At the r2SCAN+D3(BJ)-ATM level, Te-site Sb (Sb_{Te}) (site 3 of 4) in Hg3SeTe2 (P3m1) (1 in 16) (remark: doubtful: the moment doesn't fit the electron count, so bands are partly filled on this k-mesh) shows a total magnetic moment per cell of 0.639 μB and a largest local spin magnetic moment μ_spin of 0.110 μB.
At the PBEsol level, LaDyO3 (Pnma) shows a crystallographic density Dx of 7.75 g/cm^3 and a formation energy with respect to competing phases of 28 meV per atom.
At the r2SCAN+rVV10 level, C22H28MgN2O10 (P-1) shows an E above hull of 141 meV per atom, a cohesive energy of 4.85 eV atom⁻¹ and a crystallographic density Dx of 1.45 g/cm^3.
At the r2SCAN+rVV10 level, CaSc2Te4 (Imma) shows a mean atomic volume of 31 Å³/atom.
At the r²SCAN level, MgSnSe2 (P-3m1) (on the lattice of MgGeSe2) shows a mean nearest-neighbor separation of 2.741 angstrom and an average distance from the Sn site to its 6 nearest neighbors of 2.929 angstrom.
At the r²SCAN level, ScWB2 (P2/c) shows a bare plasma frequency ωpl of 3.34 eV, a root-mean-square Fermi velocity of 3.94 ×10⁵ m/s, a product of resistivity and mean free path of 18.9 ×10⁻¹⁶ Ω m², a smallest principal plasma frequency of 3.18 eV, a maximum plasma frequency of 3.43 eV and a figure of merit ρλ along the optimal transport axis of 17.1 ×10⁻¹⁶ Ω m².
At the MACE-MPA-0 (machine-learned potential) level, NaZr2PTe2 (R-3m) (on the lattice of NaZr2AsTe2) shows a softest optical mode frequency at q = 0 (negative if unstable) of 68.88 cm-1.
At the r²SCAN level, the (101) Mg4CuGa surface (I422) (top layer Mg, then Ga) shows a work function of 3.8 eV.
At the r²SCAN level, ScTi2 (Cmcm) (remark: The state that began with all its spins parallel has lost its moments, and lies 15 meV per spin above this order in r2SCAN, which is far less than parallel spins do in the model. So its spins don't follow the model, and none of these values can be relied on) shows a Curie–Weiss θ of -445 K, a magnon bandwidth of 367 meV and a spin-wave velocity vsw (maximum) of 130 km s⁻¹.
According to r2SCAN+rVV10, KNa2TaS4 (Pmn21) has a heat of formation of -1.4 eV atom⁻¹.
At the HSE06+D3 level, alpha-FeP4 shows a heat of formation of -0.4 eV atom⁻¹.
At the HSE06 level, NaVWO6 (Cm) shows a calculated band gap Eg of 4.5 eV.
According to PBEsol, CuMoO4-III (P-1) (+2% biaxial strain in the (001) plane) has a net magnetic moment μ of 0.0 μB/atom.
According to r²SCAN, Ag3Cu3P2S8 (P1) has an E above hull of 6 meV per atom, a cohesive energy of 3.48 eV atom⁻¹ and a crystallographic density Dx of 4.50 g/cm^3.
According to r2SCAN+rVV10 shifted to the HSE06 gap, K2LiPSe4 (Fddd) has a calculated optical absorption onset relative to Eg of 0.38 eV, a photon energy hν at the 10 per micron onset of direct absorption of 3.60 eV, an α at 589 nm (direct transitions only) of 0.00 per μm and a η_max of an ideal 0.5 μm thick solar cell (direct transitions only) of 6.7 %.
At the r2SCAN+rVV10 level, cubic AlP(111)B on a cubic AlAs(111)A substrate, fit 3 shows a work of separation W_sep of 2.46 J m-2, a shortest interatomic distance across the interface of 2.37 angstrom and a dipole at the interface of 0.25 eV.
At the r²SCAN level, ZrMn3 (P1) shows a net magnetic moment μ of 0.0 μB/atom.
According to r²SCAN, La12Ir6In (Im-3) has an electron occupation of the 5s subshell per indium atom of 1.3, a band center ε_5s − EF of occupied In states of -5.01 eV, an electron occupation of the 5p subshell per indium atom of 2.4 and a band center ε_5p − EF of occupied In states of -0.92 eV.
At the HSE06 level, CsVTeO5 (P21/c) shows a calculated band gap Eg of 4.6 eV.
According to r²SCAN, Hf6Co16Ge7 (Fm-3m) has a heat of formation of -0.4 eV atom⁻¹.
At the HSE06 level, CuZrSnS4 (Imma) shows a calculated energy gap including spin-orbit interaction of 0.00 eV.
At the PBE0 level, CsCl-type TlBr (Pm-3m) (on the r2SCAN+rVV10 structure) shows a calculated band gap Eg of 3.1 eV. In the lab, it shows a band gap of 2.7 eV.
According to HSE06, SiO2 (R32) (at 10 GPa) has a ΔV/V0 of -14.73 %.
According to r²SCAN, BaZn(SeO3)2 (P21/c) has a mean atomic volume of 16 Å³/atom.
According to HSE06+D3, HgZnS2 (P-4m2) has a net magnetic moment μ of 0.0 μB/atom.
At the r²SCAN level, Zr3AlC2 MAX phase shows a spectral reflectance R(λ) at 450 nm of 44 %, a spectral reflectance R(λ) at 550 nm of 45 %, a spectral reflectance R(λ) at 633 nm of 45 % and a spectral reflectance R(λ) at 650 nm of 45 %.
At the r2SCAN+rVV10 level, Si26.8Al12.4Ca2.1O28.2N30.6 glass (remark: a learned potential made the glass) shows a dens. of 2.892 g/cm^3, a Young modulus of 167.550 GPa, an average cation coordination number of 4.176, a mean bond distance of 1.798 angstrom and an E_form of -2.009 eV atom⁻¹.
According to r²SCAN, Mn2VO5 (Pnma) has a mean atomic volume of 12 Å³/atom.
At the r2SCAN+rVV10 level, Tl(0001) in contact with V-terminated SrVO3(001) (cubic perovskite type) shows an ideal work of separation of 0.76 J m-2, a min(W_sep, 2γ_metal) of 0.76 J m-2, a θc of 52 deg and a vertical distance across the interface of 2.63 angstrom.
At the r2SCAN+rVV10 level, ScZr4Te8 (R-3m) shows a shear elastic modulus of 31.4 GPa, a Young modulus of 77.4 GPa, a transverse contraction ratio of 0.23, a crystallographic density Dx of 6.25 g/cm^3, a hydrostatic bulk modulus of 47.7 GPa and a universal anisotropy index A^U of 0.48.
At the r²SCAN level, Y4Ni2Zn3 (P2/m) (remark: metallic, and in good metals electrons carry most of the heat) shows a bulk/shear modulus ratio of 2.23, a longitudinal wave speed cL of 4.23 km s⁻¹, a S-wave velocity VS of 2.24 km s⁻¹, an average sound velocity of 2.51 km s⁻¹, a ΘD of 272 K and a minimum lattice contribution to the thermal conductivity of 0.65 W m⁻¹ K⁻¹.
According to r²SCAN, LaCuNb2O7Br (P4/mmm) has a Néel point of 25 K, a mean-field estimate of the ordering temperature of 62 K, a Curie–Weiss θ of -108 K, a magnon bandwidth of 40 meV and a spin-wave velocity vsw (maximum) of 22 km s⁻¹. As measured, it has a Néel temperature of 32 K. As measured, LaCuNb2O7Br (phase not stated) has a Curie-Weiss temperature of -5.1 K (Curie-Weiss fit).